First-principles data

We ran r²SCAN with HSE06 band edges on a magnesium-for-copper substitution in 3R-copper indium oxide (in the growth that favours it most) and found that its formation energy at the VBM for charge state +1 is 1.00 eV and its formation energy at the VBM for charge state 0 is 2.59 eV.

We ran r²SCAN+rVV10 with HSE06 band edges on O vacancy in WOBr4 [I4] (in equilibrium with the phases into which the crystal would decompose) (remark: further charges may be stable) and found that its formation energy at the VBM for charge state +2 is -1.36 eV and its formation energy at the VBM for charge state +1 is -0.13 eV.

We ran r²SCAN with HSE06 band edges on Be on B's site in CuHg2BS4 [I-4] (in the growth that favours it most) (remark: further charges may be stable) and found that its formation energy at the VBM for charge state +1 is 1.00 eV and its formation energy at the VBM for charge state -1 is 1.11 eV.

When interstitial Te in Sc3GaTe6 [Cmc21] (in the growth that favours it most) is calculated with r²SCAN+rVV10 with HSE06 band edges (remark: further charges may be stable), the formation energy at the VBM for charge state 0 is 1.68 eV and the formation energy at the VBM for charge state -2 is 3.82 eV.

We ran r²SCAN with HSE06 band edges on a magnesium-for-gallium substitution in ordered Ga0.25Al0.75N [P-43m] (in the growth that favours it most) (remark: further charges may be stable) and found that its formation energy at the VBM for charge state 0 is 2.16 eV and its formation energy at the VBM for charge state -1 is 3.29 eV.

When a sulfur vacancy in Tb3CuSnS7 [P6_3] (site 6c at 0.08 0.56 0.26, in the growth that favours it most) is calculated with r²SCAN with HSE06 band edges (remark: further charges may be stable), the formation energy at the VBM for charge state +2 is -0.26 eV, the formation energy at the VBM for charge state +1 is 0.79 eV and the formation energy at the VBM for charge state 0 is 1.24 eV.

When F on O's site in YSc3O6 [P21/m] (site 2e at 0.12 0.25 0.96, in the growth that favours it most) is calculated with r²SCAN with HSE06 band edges, the formation energy at the VBM for charge state +1 is -3.83 eV and the formation energy at the VBM for charge state 0 is 0.41 eV.

We ran r²SCAN+rVV10 with HSE06 band edges on a bromine-for-selenium substitution in In4Se3 (tetraindium triselenide) [Pnnm] (site 4g at 0.34 0.42 0, in the growth that favours it most) and found that its formation energy at the VBM for charge state +1 is -0.21 eV and its formation energy at the VBM for charge state 0 is 0.38 eV.

When a lanthanum-for-calcium substitution in BaCaZnP2 [Cmc2_1] (in the growth that favours it most) is calculated with r²SCAN+rVV10 with HSE06 band edges, the formation energy at the VBM for charge state +1 is -0.44 eV and the formation energy at the VBM for charge state 0 is 0.74 eV.

When a tantalum-for-zirconium substitution in o-zirconium(IV) nitride (site 4c at 0.07 0.25 0.12, in equilibrium with the phases into which the crystal would decompose) is calculated with r²SCAN with HSE06 band edges (remark: further charges may be stable), the formation energy at the VBM for charge state +1 is -1.54 eV.

We ran r²SCAN+rVV10 with HSE06 band edges on a native scandium interstitial in ScPSe3S [P-1] (in the growth that favours it most) and found that its formation energy at the VBM for charge state +3 is 0.34 eV, its formation energy at the VBM for charge state +2 is 1.02 eV, its formation energy at the VBM for charge state +1 is 1.79 eV and its formation energy at the VBM for charge state 0 is 3.65 eV.

When a phosphorus-for-nitrogen substitution in C10H8CdN6S2 [Cmce] (site 16g at 0.17 0.08 0.15, in equilibrium with the phases into which the crystal would decompose) is calculated with r²SCAN+rVV10 with HSE06 band edges, the formation energy at the VBM for charge state 0 is 2.78 eV and the formation energy at the VBM for charge state -1 is 6.20 eV.

When Mg on Na's site in Na2SiO2(OH)2·4H2O [P-1] (site 2i at 0.13 0.31 0.16, in the growth that favours it most) is calculated with r²SCAN+rVV10 with HSE06 band edges (remark: further charges may be stable), the formation energy at the VBM for charge state +1 is -2.10 eV.

When a calcium vacancy in Ca2NbN3 [C2/c] (in the growth that favours it most) is calculated with r²SCAN with HSE06 band edges, the formation energy at the VBM for charge state +4 is 2.59 eV, the formation energy at the VBM for charge state +1 is 3.41 eV and the formation energy at the VBM for charge state -2 is 4.38 eV.

We ran r²SCAN with HSE06 band edges on a promethium-for-strontium substitution in feldspar-type SrGa2Si2O8 (in the growth that favours it most) and found that its formation energy at the VBM for charge state +1 is -3.18 eV and its formation energy at the VBM for charge state -1 is 6.44 eV.

We ran r²SCAN+rVV10 with HSE06 band edges on sulfur on the germanium site in Ge2SiS4 [P2_1/c] (site 4e at 0.03 0.17 0.28, in the growth that favours it most) and found that its formation energy at the VBM for charge state +2 is 1.13 eV, its formation energy at the VBM for charge state +1 is 1.67 eV, its formation energy at the VBM for charge state 0 is 1.94 eV, its formation energy at the VBM for charge state -1 is 3.51 eV and its formation energy at the VBM for charge state -2 is 4.77 eV.

When Ag vacancy in AgInSeS [Cc] (in the growth that favours it most) is calculated with r²SCAN+rVV10 with HSE06 band edges, the formation energy at the VBM for charge state 0 is 1.11 eV and the formation energy at the VBM for charge state -1 is 1.17 eV.

We ran r²SCAN with HSE06 band edges on F on S's site in Dy2OS2 [Pnma] (site 4c at 0.4 0.25 0.01, in the growth that favours it most) (remark: further charges may be stable) and found that its formation energy at the VBM for charge state +1 is -1.56 eV.

We ran r²SCAN with HSE06 band edges on a chlorine-for-oxygen substitution in majindeite (Mg2Mo3O8) (site 2a at 0 0 0.05, in the growth that favours it most) and found that its formation energy at the VBM for charge state +1 is -0.53 eV, its formation energy at the VBM for charge state 0 is 1.50 eV and its formation energy at the VBM for charge state -1 is 4.47 eV.

We ran r²SCAN with HSE06 band edges on boron on the silicon site in LaSiBO5 [P3_1] (in the growth that favours it most) and found that its formation energy at the VBM for charge state +1 is 0.54 eV, its formation energy at the VBM for charge state 0 is 1.51 eV and its formation energy at the VBM for charge state -1 is 3.04 eV.

We ran r²SCAN+rVV10 with HSE06 band edges on a gallium vacancy in AgGaTeSe [Cc] (in the growth that favours it most) (remark: further charges may be stable) and found that its formation energy at the VBM for charge state +3 is 2.45 eV, its formation energy at the VBM for charge state +2 is 2.34 eV, its formation energy at the VBM for charge state +1 is 2.13 eV, its formation energy at the VBM for charge state -2 is 2.87 eV and its formation energy at the VBM for charge state -3 is 3.94 eV.

When a bromine-for-selenium substitution in TeSe [P1] (site 1a at 0.5 0.23 0.68, in the growth that favours it most) is calculated with r²SCAN+rVV10 with HSE06 band edges (remark: further charges may be stable), the formation energy at the VBM for charge state +1 is 0.68 eV and the formation energy at the VBM for charge state 0 is 1.41 eV.

We ran r²SCAN with HSE06 band edges on an yttrium-for-silicon substitution in α-silicon nitride [P31c] (site 6c at 0.08 0.51 0, in the growth that favours it most) and found that its formation energy at the VBM for charge state +3 is 3.77 eV, its formation energy at the VBM for charge state +2 is 3.78 eV, its formation energy at the VBM for charge state 0 is 4.36 eV and its formation energy at the VBM for charge state -1 is 6.14 eV.

We ran r²SCAN+rVV10 with HSE06 band edges on a sulfur vacancy in ScAsS3 [Pnma] (site 4c at 0.3 0.25 0.21, in the growth that favours it most) and found that its formation energy at the VBM for charge state +2 is -0.40 eV.

We ran r²SCAN with HSE06 band edges on germanium on the nitrogen site in alpha-germanium nitride (site 6c at 0.0 0.68 0.04, in equilibrium with the phases into which the crystal would decompose) (remark: further charges may be stable) and found that its formation energy at the VBM for charge state +1 is 2.52 eV, its formation energy at the VBM for charge state 0 is 5.14 eV and its formation energy at the VBM for charge state -1 is 6.75 eV.

We ran r²SCAN+rVV10 with HSE06 band edges on a fluorine-for-selenium substitution in InSbSe [Cm] (site 2a at 0.89 0 0.22, in the growth that favours it most) (remark: further charges may be stable) and found that its formation energy at the VBM for charge state +1 is 0.46 eV, its formation energy at the VBM for charge state 0 is 1.56 eV and its formation energy at the VBM for charge state -1 is 2.52 eV.

When N on Si's site in C40 CrSi2 [P6222] (in the growth that favours it most) is calculated with r²SCAN with HSE06 band edges (remark: further charges may be stable), the formation energy at the VBM for charge state -1 is 5.44 eV and the formation energy at the VBM for charge state -3 is 6.57 eV.

When a lead-for-bismuth substitution in NdBi2O4Br [P4/mmm] (in the growth that favours it most) is calculated with r²SCAN with HSE06 band edges, the formation energy at the VBM for charge state 0 is 0.77 eV and the formation energy at the VBM for charge state -1 is 1.43 eV.

We ran r²SCAN with HSE06 band edges on a manganese-for-zinc substitution in Zn4P6N12S [I-43m] (in equilibrium with the phases into which the crystal would decompose) and found that its formation energy at the VBM for charge state -1 is 5.50 eV.

When a barium-for-potassium substitution in KLiYF5 (KLYF) [P2_1/c] (in the growth that favours it most) is calculated with r²SCAN with HSE06 band edges, the formation energy at the VBM for charge state +1 is -7.04 eV, the formation energy at the VBM for charge state 0 is 1.67 eV and the formation energy at the VBM for charge state -1 is 10.92 eV.

We ran r²SCAN with HSE06 band edges on rubidium on the samarium site in RbSmO2 [R-3m] (in the growth that favours it most) (remark: further charges may be stable) and found that its formation energy at the VBM for charge state -1 is 3.50 eV and its formation energy at the VBM for charge state -2 is 5.05 eV.

When Cl on O's site in LaRhO3 [Pnma] (site 8d at 0.2 0.55 0.7, in the growth that favours it most) is calculated with r²SCAN with HSE06 band edges, the formation energy at the VBM for charge state +1 is 1.50 eV and the formation energy at the VBM for charge state 0 is 3.14 eV.